UGaGe (Cc); DFT (r2SCAN); V/N 21.5 Å³ per atom